DFT results

crystal, symmetry, functional, remark, result
ZrS2, C2/m, optB88-vdW, -, unit cell volume (Z = 6) 409.4 Å³
NaCl-type lithium bromide, -, GGA-PBE, -, volume of the unit cell (8 atoms) 167.4 Å³
Sn2TiSe6, "P-31m, #162", HSE06+D3(BJ), -, volume of the unit cell 212.5 Å³; number of formula units Z 1
rubidium tetraperoxoniobate, "I-42m, #121", HSE, -, unit-cell volume (24 atoms) 414.7 Å³; volume per atom 17.28 Å³
AlIn2Te4, "I-42m, #121", AM05, doubtful: it relaxed to a cell whose proportions differ from the given one's by over 8%, unit cell volume 504.7 Å³; number of atoms in the cell 14
La2MgAu3Ga4, P-4m2, r²SCAN, -, unit cell volume (Z = 1) 211.1 Å³
RhVTa2, "P4/mmm, #123", OFR2, -, cell volume V 61.91 Å³; number of formula units Z 1; volume per atom 15.48 Å³
In3CuLa4, "Pmm2, #25", HISS+SOC, -, cell volume 251.4 Å³; number of atoms in the cell 8